{"compound": "Sn2Au2Ba", "space_group": "P4/nmm, #129", "method": "PBEsol", "unit-cell volume [Å³]": 256.0, "number of atoms in the cell": 10, "volume per atom [Å³]": 25.60}
{"compound": "Co3MnSi2", "space_group": "P-3m1, #164", "method": "r2SCAN", "unit cell volume (6 atoms) [Å³]": 64.80, "volume per atom [Å³]": 10.80}
{"compound": "tungsten mononitride", "space_group": "P6_3mc, #186", "method": "PBEsol", "volume of the unit cell (Z = 8) [Å³]": 160.1}
{"compound": "Zr2SrBaO6", "space_group": "P4/mmm, #123", "method": "PBE", "unit cell volume [Å³]": 147.6, "number of formula units Z": 1, "volume per atom [Å³]": 14.76}
{"compound": "OsSr2H6", "space_group": "Fm-3m, #225", "method": "r2SCAN", "conventional cell volume [Å³]": 441.7, "number of atoms in the cell": 36}
{"compound": "LaNiO2", "space_group": "P4/mmm", "method": "revTPSS", "volume of the unit cell [Å³]": 51.92, "number of atoms in the cell": 4, "volume per atom [Å³]": 12.98}
{"compound": "InAsS", "space_group": "Pnma, #62", "method": "r²SCAN+rVV10", "volume of the unit cell (12 atoms) [Å³]": 292.3}
{"compound": "Zr2Al4C5", "space_group": "R-3m, #166", "method": "SevenNet-0 (machine-learned potential)", "unit cell volume (hexagonal axes) [Å³]": 401.7, "number of formula units Z": 3}
{"compound": "ZrSi3O8", "space_group": "Pm, #6", "method": "PBEsol", "conventional cell volume (Z = 1) [Å³]": 167.6}
{"compound": "Ba2Na2TeF4", "space_group": "Cmmm, #65", "method": "r²SCAN+rVV10", "volume of the conventional unit cell (18 atoms) [Å³]": 367.7}
{"compound": "KReF6", "space_group": "R-3m", "method": "PBEsol", "cell volume V (hexagonal axes) [Å³]": 371.7, "number of atoms in the cell": 24}
{"compound": "Y2MgSe4", "space_group": "I-4, #82", "method": "r2SCAN", "unit cell volume [Å³]": 466.5, "number of formula units Z": 2, "volume per atom [Å³]": 33.32}
{"compound": "Mg2Si2P3Bi", "space_group": "C2, #5", "method": "r2SCAN", "unit cell volume (Z = 2) [Å³]": 372.2, "volume per atom [Å³]": 23.26}
{"compound": "Mg2CaAs2", "space_group": "P-3m1, #164", "method": "PBEsol+D3(BJ)", "unit cell volume [Å³]": 109.9, "number of formula units Z": 1, "volume per atom [Å³]": 21.97}
{"compound": "SnHgPbZnS4", "space_group": "Pmm2, #25", "method": "PBEsol", "cell volume V (8 atoms) [Å³]": 174.3}
{"compound": "B6N5As", "space_group": "R32", "method": "GFN1-xTB (tight binding)", "conventional cell volume (hexagonal axes) [Å³]": 343.3, "number of atoms in the cell": 36, "volume per atom [Å³]": 9.535}
{"compound": "ordered Cd0.25Hg0.25Zn0.5S", "space_group": "Cm, #8", "method": "Stillinger-Weber (force field)", "cell volume [Å³]": 355.8, "number of atoms in the cell": 16}
{"compound": "ZnFe6Si", "space_group": "P-6m2, #187", "method": "PET-OMat-S (machine-learned potential)", "conventional cell volume [Å³]": 93.76, "number of atoms in the cell": 8}
{"compound": "PtLa2As2", "space_group": "P6_3/mmc, #194", "method": "SevenNet-l3i5 (machine-learned potential)", "unit cell volume [Å³]": 256.5, "number of atoms in the cell": 10}
{"compound": "La2MnCoSn2", "space_group": "P-4m2", "method": "MACE-MPA-0 (machine-learned potential)", "cell volume (Z = 1) [Å³]": 152.5, "volume per atom [Å³]": 25.42}
{"compound": "InCr2MoB4", "space_group": "Pmmm, #47", "method": "N12", "cell volume V (8 atoms) [Å³]": 79.91}
{"compound": "chlorine", "space_group": "Cmce, #64", "method": "LDA", "volume of the conventional unit cell (8 atoms) [Å³]": 164.0}
{"compound": "phenakite (beryllium silicate)", "method": "r²SCAN+D3", "conventional cell volume (hexagonal axes, 126 atoms) [Å³]": 1100}
{"compound": "SrPd2As2", "space_group": "Fmmm", "method": "PET-OMat-S (machine-learned potential)", "volume of the unit cell [Å³]": 408.0, "number of formula units Z": 4, "volume per atom [Å³]": 20.40}